Computed values

We ran mBEEF on HfTaB4 in P6/mmm and found that its density of electronic states g(E) within roughly 0.2 eV on either side of the Fermi level is 0.209 states/eV per atom.
When cubic Sc6SiGeC2 in Fm-3m is calculated with r2SCAN, the density of electronic states g(E) within roughly 0.2 eV on either side of the Fermi level is 0.452 states/eV per atom.
When rock-salt NpS is calculated with HSE06, the density of electronic states g(E) within roughly 0.2 eV on either side of the Fermi level is 0.933 states/eV per atom, the spin polarisation in the vicinity of the Fermi level is 52.81 % and the largest on-site spin moment is 3.519 μB. Experiment gives NpS (Fm-3m) an ordered moment of 0.9 μB (NaCl type, for Np).
When tetragonal intermetallic HfPd in P4/nmm is calculated with LDA, the density of electronic states g(E) within roughly 0.2 eV on either side of the Fermi level is 0.867 states/eV per atom and the average electron speed at the Fermi level is 2.582 10⁵ m/s.
When hexagonal intermetallic Ti6InSn in P-6m2 is calculated with SCAN+rVV10, the density of electronic states g(E) within roughly 0.2 eV on either side of the Fermi level is 0.822 states/eV per atom.
We ran HSE06 on tetragonal ZrTiCo2Cu2In2 in P-4m2 (-0.8% biaxial strain in the (110) plane) and found that its density of electronic states g(E) within roughly 0.2 eV on either side of the Fermi level is 0.704 states/eV per atom, its energy relative to the unstrained structure is 0.719 meV per atom and its avg. in-plane stress (+ = tension) is -0.956 GPa.
We ran OFR2 on trigonal intermetallic MgIr2Sn2 in P-3m1 (-0.75% biaxial strain in the (11-20) plane) and found that its density of electronic states g(E) within roughly 0.2 eV on either side of the Fermi level is 0.394 states/eV per atom, its energy relative to the unstrained structure is 1.493 meV per atom and its avg. in-plane stress (+ = tension) is -1.865 GPa.
We ran PBEsol on δ′-NbN in P63/mmc and found that its density of electronic states g(E) within roughly 0.2 eV on either side of the Fermi level is 0.204 states/eV per atom, its average electron speed at the Fermi level is 4.752 10⁵ m/s, its G_VRH is 211.5 GPa, its polycrystalline Young's modulus (Hill) is 526.3 GPa, its elastic tensor component C11 is 620.3 GPa and its elastic tensor component C12 is 227.9 GPa. In the lab, NbN (phase not stated) shows a shear modulus of 156 GPa (isotropic average). In the lab, NbN (ε, hexagonal, P63/mmc) shows a Young's modulus of 483.4 GPa.
When 2H-NbS2 in P63/mmc is calculated with HISS, the density of electronic states g(E) within roughly 0.2 eV on either side of the Fermi level is 0.752 states/eV per atom.
When tetragonal Sc2S (scandium sulfide) in P4/nmm (+1.5% biaxial strain in the (100) plane, other dimensions held) is calculated with r2SCAN, the density of electronic states g(E) within roughly 0.2 eV on either side of the Fermi level is 0.743 states/eV per atom, the energy relative to the unstrained structure is 4.923 meV per atom and the avg. in-plane stress (+ = tension) is 2.417 GPa.
When tetragonal intermetallic Hf2Ti2IrCu in P4/mmm is calculated with LDA, the density of electronic states g(E) within roughly 0.2 eV on either side of the Fermi level is 0.475 states/eV per atom.
We ran PBEsol on cubic La4O (lanthanum oxide) in Pm-3m (-0.8% biaxial strain in the (110) plane) and found that its density of electronic states g(E) within roughly 0.2 eV on either side of the Fermi level is 1.046 states/eV per atom, its energy relative to the unstrained structure is 1.241 meV per atom and its avg. in-plane stress (+ = tension) is -0.929 GPa.
We ran PBEsol on SrCuGa3 in I4mm and found that its density of electronic states g(E) within roughly 0.2 eV on either side of the Fermi level is 0.345 states/eV per atom, its G_VRH is 36.46 GPa, its polycrystalline Young's modulus (Hill) is 92.38 GPa, its elastic tensor component C11 is 117.2 GPa, its elastic tensor component C12 is 17.37 GPa and its elastic tensor component C13 is 56.15 GPa.
When cubic intermetallic MnNbZn4 in F-43m (on the lattice of TiNbZn4) is calculated with r2SCAN, the density of electronic states g(E) within roughly 0.2 eV on either side of the Fermi level is 0.379 states/eV per atom, the spin polarisation in the vicinity of the Fermi level is 39.46 % and the largest on-site spin moment is 3.612 μB.
We ran PBEsol on rock-salt InP in Fm-3m and found that its density of electronic states g(E) within roughly 0.2 eV on either side of the Fermi level is 0.524 states/eV per atom, its average electron speed at the Fermi level is 7.590 10⁵ m/s, its G_VRH is 40.55 GPa, its polycrystalline Young's modulus (Hill) is 105.3 GPa, its elastic tensor component C11 is 178.4 GPa and its elastic tensor component C12 is 41.57 GPa. In experiments on InP (F-43m), the shear modulus is 33 GPa and the Young's modulus is 89 GPa.
When the (110) surface of Sc2TiAs3 in I4/mmm (10.6 Å film) is calculated with r2SCAN+rVV10, the density of electronic states g(E) within roughly 0.2 eV on either side of the Fermi level is 0.393 states/eV per atom.